Simulation summary

At the PET-OMat-S (machine-learned potential) level, cubic indium nitride shows a cell volume of 128.8 Å³ and a number of atoms in the cell of 8.
According to MACE-MPA-0+D3(BJ) (machine-learned potential), TlRbAu₂O₄ [Amm2] (remark: doubtful: it relaxed to a cell whose proportions differ from the given one's by over 8%) has a conventional cell volume (16 atoms) of 320.7 Å³.
According to DFT-PBEsol, TiPtSi₂ [P2₁/m] has a cell volume V of 122.3 Å³ and a number of atoms in the cell of 8.
According to r2SCAN+rVV10, SnO [Pmn21] has a volume of the unit cell (Z = 2) of 75.56 Å³ and a volume per atom of 18.89 Å³.
At the rev-vdW-DF2 level, MoSTe [R3m] shows a unit cell volume (hexagonal axes) of 194.8 Å³, a number of atoms in the cell of 9 and a volume per atom of 21.64 Å³.
According to r2SCAN+U, HfW₂₄O₅₀ [P3] has a volume of the conventional unit cell of 821.2 Å³ and a number of formula units Z of 1.
According to MACE-MPA-0 (machine-learned potential), Ti₂MoSn [Ama2] has a volume of the unit cell of 273.6 Å³ and a number of formula units Z of 4.
According to SOGGA11, Zr₃ScAg₄ [I4mm] has a unit cell volume (16 atoms) of 333.2 Å³ and a volume per atom of 20.82 Å³.
At the GFN1-xTB (tight binding) level, NbMoS3 [P21/m] shows a unit cell volume (10 atoms) of 171.6 Å³ and a volume per atom of 17.16 Å³.
According to DFT-r2SCAN, Zr₅BSb₃ [P6₃/mcm] has a unit cell volume (Z = 2) of 361.6 Å³.
According to PET-OMAD-S+D3(BJ) (machine-learned potential), C₅₄H₅₈Sn₂ [P1̄] has a cell volume (Z = 1) of 1026 Å³.
According to MACE-MPA-0 (machine-learned potential), ZnAuAlO₄ [R3m] has a unit cell volume (hexagonal axes) of 247.8 Å³ and a number of formula units Z of 3.
According to SCAN+rVV10, In₂Ga₂AlSb₅ [I4̄m2] has a unit cell volume (20 atoms) of 616.9 Å³.
According to MACE-MPA-0 (machine-learned potential), SnCd₄S₂Te₃ [R3m] has a unit cell volume (hexagonal axes, 30 atoms) of 1021 Å³.
According to PET-OMAD-S (machine-learned potential), K2PbSSe [P21/m] has a volume of the conventional unit cell (Z = 2) of 355.8 Å³.
According to r2SCAN+rVV10, carbon dioxide (CO₂) [P4₂/mnm] (remark: doubtful) has a cell volume V of 80.96 Å³ and a number of formula units Z of 2.
At the HSE12 level, Cu₃SbTe₄ [C2/m] shows a cell volume (16 atoms) of 383.8 Å³.
At the OFR2 level, ZrAuGe₂ [P4/nmm] shows a unit-cell volume (8 atoms) of 142.3 Å³.
According to DFT-r2SCAN, Cr2GaN [P63/mmc] has a volume of the conventional unit cell of 93.04 Å³, a number of formula units Z of 2 and a volume per atom of 11.63 Å³.
At the DFT-r2SCAN level, ScPd₇Sb₂ [I4/mmm] shows a unit-cell volume (Z = 2) of 356.0 Å³.
According to r2SCAN+U, Cr₂F₇ [Imma] has a unit-cell volume (36 atoms) of 481.3 Å³ and a volume per atom of 13.37 Å³.
At the DFT-r2SCAN level, KAcW₂O₈ [C2/m] shows a unit-cell volume (Z = 4) of 724.3 Å³ and a volume per atom of 15.09 Å³.
At the DFT-PBEsol level, Sr₂TiFeO₆ [P4/mmm] shows a cell volume of 113.1 Å³ and a number of formula units Z of 1.
At the PET-OMat-S (machine-learned potential) level, NaZnP [P4/nmm] shows a cell volume V (Z = 2) of 114.6 Å³ and a volume per atom of 19.09 Å³.
At the DFT (LDA) level, AlH3 [R-3c] shows a unit cell volume (hexagonal axes) of 186.3 Å³ and a number of atoms in the cell of 24.
At the PET-OMAD-S (machine-learned potential) level, HfMo3N4 [P-3m1] shows a unit cell volume (8 atoms) of 81.71 Å³.
At the DFT-r2SCAN level, Cd2HgSSe2 [P3m1] shows a conventional cell volume of 167.3 Å³, a number of formula units Z of 1 and a volume per atom of 27.88 Å³.
At the DFT-PBE level, hardystonite (Ca₂ZnSi₂O₇) shows a unit cell volume (Z = 2) of 315.1 Å³.
According to r2SCAN+D3(BJ), As₂OSeS [P1] has a volume of the conventional unit cell (Z = 2) of 215.7 Å³.
At the OFR2 level, Ba₃MgO [Pm3̄m] shows a conventional cell volume of 168.4 Å³ and a number of formula units Z of 1.
According to SevenNet-l3i5 (machine-learned potential), InGaSb₂ [P3m1] has a unit cell volume (4 atoms) of 132.9 Å³ and a volume per atom of 33.23 Å³.
According to DFT-r2SCAN, Nb₂PdPt₉ [P4/mmm] has a unit cell volume of 186.1 Å³ and a number of formula units Z of 1.